Simulation summary

Q: What does HSE06 hybrid DFT give for the (010) face of cobalt sulfarsenide (CoAsS) [Pmn2$_{1}$] (d$_{slab}$ = 13.6 Å) (remark: doubtful: it includes the strain energy of another functional's geometry)?
A: The E$_{surf}$ is 2.06 J m⁻².

Q: What does r2SCAN+SOC give for Sr$_{2}$IrZn(11$\bar{2}$0) [R3m] (d$_{slab}$ = 10.8 Å) (remark: doubtful: it includes the strain energy of another functional's geometry)?
A: The E$_{surf}$ is 0.75 J m⁻².

Q: What does BLYP give for the (110) face of magnesium boron nitride (Mg$_{3}$BN$_{3}$) [P4/mmm] (d$_{slab}$ = 10.9 Å) (remark: doubtful: it includes the strain energy of another functional's geometry)?
A: The E$_{surf}$ is 0.47 J m⁻².

Task: estimate the r2SCAN meta-GGA result for FeCo$_{8}$(211) [I4/mmm].
Answer: E$_{surf}$ 2.70 J m⁻²

Task: estimate the r2SCAN+rVV10 result for MgSiSb$_{2}$(114) [I$\bar{4}$2d].
Answer: E$_{surf}$ 0.74 J m⁻²

Q: What does DFT-LDA give for IrAl$_{3}$(0001) [P6$_{3}$/mmc] (d$_{slab}$ = 3.9 Å)?
A: The E$_{surf}$ is 1.84 J m⁻².

Q: What does r2SCAN meta-GGA give for MnFe$_{8}$(321) [I4/mmm]?
A: The E$_{surf}$ is 2.57 J m⁻².

Task: estimate the r2SCAN meta-GGA result for GdMoO$_{4}$Cl(001) [C2/m] (terminated by Cl over Gd, 2 O, O and Mo).
Answer: E$_{surf}$ 0.47 J m⁻²

Q: What does DFT (PBEsol) give for the (11-20) surface of MgCd3S2Se2 [R3m] (4.2 Å film)?
A: The E$_{surf}$ is 0.35 J m⁻².

Q: What does r2SCAN meta-GGA give for Zn$_{3}$Mo$_{2}$O$_{9}$(101) [P2$_{1}$/m]?
A: The E$_{surf}$ is 0.44 J m⁻².

Task: estimate the r2SCAN+rVV10 result for NaRu(OH)$_{6}$(11$\bar{2}$0) [R$\bar{3}$].
Answer: E$_{surf}$ 0.56 J m⁻²

Q: What does r2SCAN meta-GGA give for the (001) surface of tetragonal MnCuAs [P4/nmm] (ending in Mn over As)?
A: The E$_{surf}$ is 0.81 J m⁻².

Task: estimate the r2SCAN+SOC result for IrRhZnAl(110) [F$\bar{4}$3m] (d$_{slab}$ = 10.5 Å).
Answer: E$_{surf}$ 2.20 J m⁻²

Task: estimate the rev-vdW-DF2 result for RuCo$_{2}$Ag(11$\bar{2}$0) [P3m1] (d$_{slab}$ = 7.9 Å) (remark: doubtful: it includes the strain energy of another functional's geometry).
Answer: E$_{surf}$ 2.12 J m⁻²

Q: What does r2SCAN meta-GGA give for B31 nickel monosilicide(011) (spin polarisation off)?
A: The E$_{surf}$ is 1.73 J m⁻².

Q: What does r2SCAN meta-GGA give for RhAu$_{2}$Zn$_{3}$(100) [P4/mmm] (terminated by half a layer of Zn over RhAu$_{2}$)?
A: The E$_{surf}$ is 1.37 J m⁻².

Q: What does r2SCAN meta-GGA give for the (110) surface of Hf2IrN2 [I4/mmm]?
A: The E$_{surf}$ is 1.68 J m⁻².

Task: estimate the r2SCAN meta-GGA result for Ca$_{3}$Ga$_{2}$Te$_{2}$O$_{12}$(112) [I4$_{1}$/acd].
Answer: E$_{surf}$ 1.16 J m⁻²

Q: What does r2SCAN meta-GGA give for HfTiN(310) [Cmmm]?
A: The E$_{surf}$ is 2.21 J m⁻².

Q: What does r2SCAN meta-GGA give for the (001) surface of Ti6Mo2Zn [C2/m] (ending in half a plane of Zn over Ti)?
A: The E$_{surf}$ is 1.86 J m⁻².

Q: What does r2SCAN meta-GGA give for the (110) surface of Bi4O7 [P-1] (ending in Bi over O)?
A: The E$_{surf}$ is 0.50 J m⁻².

Task: estimate the DFT (PBEsol) result for CuAl$_{2}$Se$_{4}$(101) [I$\bar{4}$2m] (d$_{slab}$ = 9.5 Å).
Answer: E$_{surf}$ 0.62 J m⁻²

Q: What does r2SCAN+rVV10 give for Hf$_{2}$ZrN$_{4}$(302) [Pnma]?
A: The E$_{surf}$ is 2.19 J m⁻².

Task: estimate the r2SCAN meta-GGA result for NaSrSbO$_{4}$(10$\bar{2}$) [P2$_{1}$/c].
Answer: E$_{surf}$ 0.90 J m⁻²

Task: estimate the r2SCAN meta-GGA result for the (001) surface of Zr3P [Cmcm].
Answer: E$_{surf}$ 1.90 J m⁻²

Task: estimate the r2SCAN meta-GGA result for SrLaAlGeO$_{6}$(210) [F$\bar{4}$3m].
Answer: E$_{surf}$ 1.67 J m⁻²

Task: estimate the r2SCAN meta-GGA result for the (10-10) surface of Rb2HfF6 [P-3m1] (ending in Rb over F).
Answer: E$_{surf}$ 0.21 J m⁻²

Task: estimate the r2SCAN+rVV10 result for SrRh$_{3}$Zn$_{2}$(11$\bar{2}$0) [P6/mmm].
Answer: E$_{surf}$ 1.77 J m⁻²

Q: What does r2SCAN meta-GGA give for VRh(100) [Cmmm] (d$_{slab}$ = 11.5 Å)?
A: The E$_{surf}$ is 3.11 J m⁻².

Task: estimate the r2SCAN meta-GGA result for the (100) face of clinocervantite (antimony tetroxide) (terminated by half a layer of Sb over O).
Answer: E$_{surf}$ 0.57 J m⁻²

Task: estimate the r2SCAN meta-GGA result for Ga$_{2}$SiTe(101) [I$\bar{4}$2d].
Answer: E$_{surf}$ 0.72 J m⁻²

Task: estimate the r2SCAN meta-GGA result for MgHg$_{2}$Te$_{3}$(010) [Imm2] (d$_{slab}$ = 13.8 Å).
Answer: E$_{surf}$ 0.15 J m⁻²